Calculated properties

Compound  Space group  experiment  Functional  Remark  Result
Li2InGaSe2Te2  C2  -  DFT (r2SCAN)  -  density ρ 4.521 g/cm³; average nearest-neighbour interatomic distance 2.543 Å; cell parameter a 8.752 Å; unit cell dimension b 11.74 Å; lattice constant c 6.087 Å; lattice angle β of the conventional cell 134.1 deg
a-Ge0.28Sb0.36Te0.17S0.19  -  -  r²SCAN+rVV10  a learned potential made the glass  density ρ 5.224 g/cm³; Young's modulus (Y) 31.474 GPa; average coordination number 2.987; average bond length 2.646 Å; energy of formation from the elements 0.006 eV per atom
WSn3S3Se5  Pm  -  rev-vdW-DF2  -  density ρ 5.799 g/cm³; average nearest-neighbour interatomic distance 2.579 Å; cell parameter a 5.986 Å; unit cell dimension b 3.689 Å; lattice constant c 13.38 Å; lattice angle β of the conventional cell 92.14 deg
InS  P63/mmc  InS (orthorhombic, Pnnm): density = 5.2 g/cm³ (298 K)  r²SCAN+rVV10  -  density ρ 4.64 g/cm³; signed distance to the hull of all other phases (positive above) 15 meV/atom; E_coh 3.54 eV per atom
GeP2  Pa-3  -  DFT (r2SCAN)  -  density ρ 4.228 g/cm³; average nearest-neighbour interatomic distance 2.252 Å; cell parameter a 5.957 Å; first-shell ⟨d⟩ at the P site 2.118 Å
C  Ia-3  C (hexagonal (graphite), P63/mmc): density = 2.25 g/cm³  DFT (r2SCAN)  -  density ρ 3.567 g/cm³; average nearest-neighbour interatomic distance 1.450 Å; cell parameter a 4.473 Å; minimum distance from C to any other atom 1.450 Å
amorphous Si72Ca28 oxynitride with 32% N  -  -  r²SCAN+rVV10  a learned potential made the glass  density ρ 2.75 g/cm³
AgMoPO4F2  C2  -  r²SCAN+U  -  density ρ 4.20 g/cm³; signed distance to the hull of all other phases (positive above) 28 meV/atom
Sc3O4  C2/m  -  DFT (r2SCAN)  -  density ρ 3.93 g/cm³; signed distance to the hull of all other phases (positive above) 83 meV/atom; E_coh 6.94 eV per atom
amorphous silicon magnesium oxynitride (Mg/(Si+Mg) = 0.22, N/(N+O) = 0.44)  -  -  r²SCAN+rVV10  a learned potential made the glass  density ρ 2.811 g/cm³; Young's modulus (Y) 149.059 GPa; mean cation coordination number 4.132; average bond length 1.782 Å; energy of formation from the elements -2.083 eV per atom
a-Hf0.35Ta0.24Si0.22La0.19O2.02  -  -  r²SCAN+rVV10  a learned potential made the glass  density ρ 6.971 g/cm³; Young's modulus (Y) 97.453 GPa; mean cation coordination number 5.837; average bond length 2.104 Å; energy of formation from the elements -3.405 eV per atom
CeNi2As2  I4/mmm  -  DFT (r2SCAN)  -  density ρ 8.09 g/cm³
La2FeMoO6  P21/c  -  hybrid DFT (HSE06)  -  density ρ 6.85 g/cm³
NiPdSi  P-62m  -  DFT (PBEsol)  -  density ρ 8.70 g/cm³; signed distance to the hull of all other phases (positive above) 31 meV/atom; DOS at the Fermi level 0.24 per eV per atom
Sr5Bi6NiO12Br6  Amm2  -  r²SCAN+rVV10  -  density ρ 6.52 g/cm³; signed distance to the hull of all other phases (positive above) 43 meV/atom; E_coh 4.42 eV per atom
La2Au3Al4Sb  P-4m2  -  DFT (r2SCAN)  -  density ρ 8.47 g/cm³